{"compound": "Pb₃Pt₂RhCe₂Ca", "space_group": "Amm2", "method": "r²SCAN", "number of electrons in occupied 5d states per Pt atom": 9.0, "barycentre of the filled part of the Pt 5d band referenced to the Fermi energy [eV]": -3.29, "number of electrons in occupied 6s states per Pb atom": 1.6, "barycentre of the filled part of the Pb 6s band referenced to the Fermi energy [eV]": -8.95, "number of electrons in occupied 6p states per Pb atom": 2.7, "barycentre of the filled part of the Pb 6p band referenced to the Fermi energy [eV]": -2.59}
{"compound": "Mg2NiZn", "space_group": "Imm2", "method": "r²SCAN", "EFG Vzz (Ni) [×10²¹ V/m²]": -1.44, "asymmetry parameter η of the Ni EFG tensor": 0.15, "Ni quadrupolar coupling constant CQ (absolute value) [MHz]": 5.63, "highest zero-field quadrupole resonance frequency of the Ni nuclei [MHz]": 2.82, "EFG Vzz (Zn) [×10²¹ V/m²]": 2.63, "asymmetry parameter η of the Zn EFG tensor": 0.17}
{"compound": "Mn₂Zr₃Si₃", "space_group": "Cmcm", "method": "r²SCAN", "EFG Vzz (Mn) [×10²¹ V/m²]": -1.50, "asymmetry parameter η of the Mn EFG tensor": 0.49, "Mn quadrupolar coupling constant CQ (absolute value) [MHz]": 12.0, "highest zero-field quadrupole resonance frequency of the Mn nuclei [MHz]": 3.45}
{"compound": "Ac4N2Se3", "space_group": "C2/m", "method": "HSE06", "calculated bandgap [eV]": 1.8}
{"compound": "MgSc₂", "space_group": "I4/mmm", "method": "r²SCAN", "Drude plasma frequency [eV]": 3.35, "root mean square (RMS) electron velocity on the Fermi surface [×10⁵ m/s]": 4.41, "ρ·λ [×10⁻¹⁶ Ω m²]": 20.2, "minimum plasma energy ħω_p [eV]": 2.67, "maximum plasma frequency [eV]": 3.65, "resistivity × MFP along the best axis [×10⁻¹⁶ Ω m²]": 17.7}
{"compound": "half-Heusler BiPdDy", "system": "for T = 600 K", "method": "r²SCAN", "median phonon MFP for thermal transport [nm]": 17, "median phonon group velocity (heat-carrying modes) [km/s]": 1.9, "median lifetime of heat-carrying phonons [ps]": 6.4}
{"compound": "hemimorphite (Zn₄Si₂O₇(OH)₂·H₂O)", "system": "electrons", "method": "HSE06 with spin–orbit coupling", "S at carrier concentration 1e+18 cm⁻³ and T = 900 K [μV K⁻¹]": -529, "S at carrier concentration 1e+19 cm⁻³ and T = 900 K [μV K⁻¹]": -333, "S at carrier concentration 1e+20 cm⁻³ and T = 900 K [μV K⁻¹]": -152}
{"compound": "SrPdO3", "space_group": "Cmcm", "system": "at 300 K", "method": "r²SCAN", "median vg of heat-carrying phonons along the κ_max direction [km/s]": 2.6, "median lifetime of heat-carrying phonons along the direction of highest thermal conductivity [ps]": 11}
{"compound": "PtN₂Se₂", "space_group": "C2/m", "method": "r2SCAN+rVV10", "a-axis hole mass mh,a [m_0]": 2.8, "b-axis hole effective mass [m_0]": 3.1}
{"compound": "RbScPo2", "space_group": "R-3m", "method": "HSE06", "volume [A^3/atom]": 37}
{"compound": "LuNaTe₂", "space_group": "R-3m", "method": "r²SCAN", "me* [m_0]": 0.44}
{"compound": "ReK₂I₄Cl₂", "space_group": "C2/m", "method": "r2SCAN+rVV10", "magnetization M [Bohr magnetons per atom]": 0.0}
{"compound": "Y3BiSb2", "space_group": "Immm", "system": "spin-orbit: if heavy", "method": "the Boltzmann equation for a metal (on r2SCAN's electron-phonon coupling, with PBEsol's spin-orbit correction)", "resistivity due to electron-phonon scattering at 300 K [μΩ cm]": 29.73, "phonon-limited resistivity at 300 K along the most conductive direction (r2SCAN, with any spin-orbit correction) [μΩ cm]": 29.26, "resistivity anisotropy ρ_max/ρ_min (r2SCAN, with any spin-orbit correction)": 1.04, "r2SCAN electron mean free path at 300 K, including any spin-orbit correction [nm]": 26.0, "electron Drude lifetime τD at T = 300 K from r2SCAN, with spin–orbit correction if any [fs]": 39.0, "r2SCAN resistivity of a square wire of width 8 nm at 300 K, including any spin-orbit correction [μΩ cm]": 101.4}
{"compound": "Y5Mg3", "space_group": "P4/mmm", "method": "r²SCAN", "D(EF) [per eV per atom]": 0.87}
{"compound": "Ir₇Cr₃", "space_group": "Amm2", "method": "r²SCAN", "maximum on-site magnetic moment [μ_B]": 2.31, "magnetic polarization J [T]": 0.00, "magnitude of the spin polarisation P at the Fermi energy [%]": 0.00}
{"compound": "ThTlInF6", "space_group": "P-6", "system": "+1.5% biaxial strain in the (0001) plane", "method": "HSE06", "calculated bandgap [eV]": 3.5}
{"compound": "Ir₂BiO₆", "space_group": "P-31m", "method": "r²SCAN", "electron DOS effective mass [m_0]": 17, "300 K effective density of conduction-band states NC [per cm³]": 1.8e+21, "energy separation to the next conduction band of the same spin [eV]": 0.00, "effective mass of a hole (m*h) [m_0]": 0.60, "hole density-of-states effective mass [m_0]": 3.3, "effective valence band density of states (300 K) [per cm³]": 1.5e+20}
{"compound": "Zn(NO₃)₂·2H₂O", "space_group": "P2₁/c", "system": "holes", "method": "HSE06 with spin–orbit coupling", "S at carrier concentration 1e+18 cm⁻³ and T = 600 K [μV K⁻¹]": 739, "S at carrier concentration 1e+19 cm⁻³ and T = 600 K [μV K⁻¹]": 541, "S at carrier concentration 1e+20 cm⁻³ and T = 600 K [μV K⁻¹]": 344, "S at carrier concentration 1e+21 cm⁻³ and T = 600 K [μV K⁻¹]": 156}
{"compound": "Sb₂O₂S", "space_group": "P2₁/m", "method": "rVV10", "me* [m_0]": 0.51}
{"compound": "LaLi₂NaAs₂", "space_group": "P-3m1", "method": "r²SCAN", "EFG Vzz (Na) [×10²¹ V/m²]": -0.142, "asymmetry parameter η of the Na EFG tensor": 0.00, "Na quadrupolar coupling constant CQ (absolute value) [MHz]": 0.357, "highest zero-field quadrupole resonance frequency of the Na nuclei [MHz]": 0.179, "EFG Vzz (Li) [×10²¹ V/m²]": 0.061, "asymmetry parameter η of the Li EFG tensor": 0.00}
{"compound": "Bi₂Sr₂O₅", "space_group": "P2₁/m", "system": "holes", "method": "HSE06 with spin–orbit coupling", "S at carrier concentration 1e+18 cm⁻³ and T = 300 K [μV K⁻¹]": 622, "S at carrier concentration 1e+19 cm⁻³ and T = 300 K [μV K⁻¹]": 424, "S at carrier concentration 1e+20 cm⁻³ and T = 300 K [μV K⁻¹]": 227, "S at carrier concentration 1e+21 cm⁻³ and T = 300 K [μV K⁻¹]": 70}
{"compound": "Bi2Mg4O9", "space_group": "P-3c1", "method": "r²SCAN", "averaged Bi self-IFC [N/m]": 476, "averaged Mg self-IFC [N/m]": 157, "averaged O self-IFC [N/m]": 193}
{"compound": "HgSr₃Br₈", "space_group": "R-3m", "method": "r2SCAN+rVV10 shifted to the HSE06 gap", "static index of refraction (electronic only)": 1.85, "electronic contribution to the dielectric constant": 3.43, "refractive index at 589 nm": 1.91, "zero-frequency electronic birefringence Δn(0)": 0.036, "Δn at 589 nm": 0.033, "Abbe value": 18}
{"compound": "PdHf₄", "space_group": "I4/mmm", "method": "r²SCAN", "heat of formation [eV/atom]": -0.3}
{"compound": "MnBaO₃ (011)", "space_group": "Pnma", "method": "r²SCAN", "surface ionization potential (IP) [eV]": 4.3}
{"compound": "Y2WO6", "space_group": "P2/c", "system": "(100) surface, ending in half a plane of YO2 over O", "method": "r²SCAN", "change in distance of the outermost Y atoms from the slab midplane on relaxation [Å]": -0.41, "change in distance of the outermost O atoms from the slab midplane on relaxation [Å]": 0.05}
{"compound": "Ca3AsCl3", "space_group": "Pm-3m", "method": "r2SCAN+rVV10", "number of electrons in occupied 4s states per As atom": 1.7, "mean energy of the filled arsenic 4s states measured from the valence band edge [eV]": -9.16, "number of electrons in occupied 4p states per As atom": 5.1, "mean energy of the filled arsenic 4p states measured from the valence band edge [eV]": -0.93, "number of electrons in occupied 3p states per Cl atom": 5.8, "mean energy of the filled chlorine 3p states measured from the valence band edge [eV]": -4.30}
{"compound": "Sn₂RhLa (001)", "space_group": "Cmcm", "system": "6.9-Å-thick slab", "method": "r2SCAN+SOC", "work function Φ [eV]": 4.0}
{"compound": "Ba₂PuO₁₀As₂", "space_group": "C2/m", "method": "HSE06", "calculated smallest direct gap [eV]": 3.48}
{"compound": "Hg₄P₆N₁₂O", "space_group": "I-43m", "method": "BEEF-vdW", "directionally averaged hole effective mass (harmonic mean) [m_0]": 2.765}
{"compound": "TlCs₄F₅", "space_group": "I4", "method": "r²SCAN", "volume [A^3/atom]": 26}
{"compound": "Bi₂RhSr", "space_group": "Cmcm", "method": "r2SCAN+rVV10", "volume [A^3/atom]": 28}